{"formula": "KSb", "sg": "P21/c", "xc": "r²SCAN+rVV10", "unit cell volume [Å³]": 599.7, "number of formula units Z": 8, "volume per atom [Å³]": 37.48}
{"formula": "Y3Ni2Si4", "sg": "C2/m", "xc": "DFT (r2SCAN)", "unit cell volume [Å³]": 319.1, "number of atoms in the cell": 18}
{"formula": "TiNb5W2C4", "sg": "Pm", "xc": "PET-OMat-S (machine-learned potential)", "unit cell volume [Å³]": 164.1, "number of atoms in the cell": 12}
{"formula": "CoNiSi", "sg": "Pnma", "xc": "MACE-MPA-0 (machine-learned potential)", "unit cell volume [Å³]": 128.2, "number of atoms in the cell": 12}